Computed values

[PBEsol] ZrNiSi₂ (Pmn2₁, #31): unit cell volume (Z = 2) = 112.5 Å³
[PBE] YGaN2 (P3m1): unit cell volume (Z = 1) = 60.58 Å³
[rev-vdW-DF2] LiTi₂C (R3m, #160): unit cell volume (hexagonal axes) = 181.0 Å³, number of atoms in the cell = 12
[r2SCAN-L] Nb₂Ir₃Pt₃ (Fmmm, #69): unit cell volume (32 atoms) = 496.2 Å³
[BEEF-vdW] PbHgTe2 (P4/mmm): unit cell volume (Z = 2) = 266.6 Å³
[r2SCAN] HgGa₂Se₂ (R3̄m, #166): unit cell volume (hexagonal axes, Z = 3) = 415.2 Å³, volume per atom = 27.68 Å³
[r2SCAN] Ta₃N₅ (tritantalum pentanitride) (Cmcm, #63): unit cell volume (32 atoms) = 409.0 Å³
[r2SCAN] Cu₂CdSiTe₄ (Fmm2, #42): unit cell volume = 896.4 Å³, number of atoms in the cell = 32
[r2SCAN] RbLiCdSeS (C222₁, #20): unit cell volume (Z = 4) = 516.5 Å³, volume per atom = 25.82 Å³
[r2SCAN] Sc₆CoIr₅ (Cmmm, #65): unit cell volume (24 atoms) = 394.3 Å³, volume per atom = 16.43 Å³
[HSE06] Na2BiSbSe4 (P2/m): unit cell volume (8 atoms) = 211.0 Å³
[HSE06] ScNbO₄ (scandium orthoniobate) (I4₁/a, #88): unit cell volume = 261.6 Å³, number of atoms in the cell = 24
[MACE-MPA-0 (machine-learned potential)] ScBi₃O₄S₂ (Amm2, #38): unit cell volume (20 atoms) = 343.3 Å³
[r2SCAN] Sc₂Zr₈O₁₉ (P4̄m2, #115): unit cell volume = 329.7 Å³, number of formula units Z = 1
[PBEsol] Fe₃Ni (P4/mmm, #123): unit cell volume (4 atoms) = 44.21 Å³
[r2SCAN] Fe₂Cu₃Ge (P6₃/mmc, #194): unit cell volume = 149.7 Å³, number of formula units Z = 2
[r2SCAN] La₈Ni₃CoO₁₆ (C2/m, #12): unit cell volume = 761.6 Å³, number of atoms in the cell = 56
[HSE06] Sr₃Cu₂Mo₄O₁₆ (P1̄, #2): unit cell volume (Z = 2) = 727.0 Å³, volume per atom = 14.54 Å³
[PBE+D3(BJ)] VPtTe₄ (P2/m, #10): unit cell volume (6 atoms) = 148.3 Å³
[HSE06] SrCu₂O₂ (I4₁/amd, #141): unit cell volume (Z = 4) = 296.0 Å³
[MACE-MPA-0 (machine-learned potential)] Hf₂GaAl (Cmmm, #65): unit cell volume = 147.6 Å³, number of formula units Z = 2
[HSE12] Ru₇Al (I4/mmm, #139): unit cell volume (Z = 2) = 213.7 Å³, volume per atom = 13.36 Å³
[r2SCAN] LiZr₂ON₂ (I4/mmm, #139): unit cell volume = 134.2 Å³, number of formula units Z = 2
[r2SCAN] BaZnSb2O5 (Pbcm): unit cell volume (36 atoms) = 722.9 Å³